First-principles data

- monoclinic AgFe2Cl6 in C2: r2SCAN+U+rVV10 mean Bader basin volume (Ag) 18.8 Å³, mean Bader basin volume (Fe) 12.6 Å³, mean Bader basin volume (Cl) 30.3 Å³
- tetragonal BaPd4In4 in I4/m: r2SCAN meta-GGA absorption of a small sphere in water (400 to 700 nm) 24 μm²/μm³, absorption of a small sphere in water (700 to 1350 nm) 7.4 μm²/μm³
- tetragonal copper cadmium germanium sulfide in I-42m: r2SCAN meta-GGA mean static permittivity 10.9, mean polar phonon 31 meV, mean phonon 25 meV
- orthorhombic BaLaCu10 in Pmmm: r2SCAN meta-GGA resistivity times mean free path along worst axis 20.6 ×10⁻¹⁶ Ω m²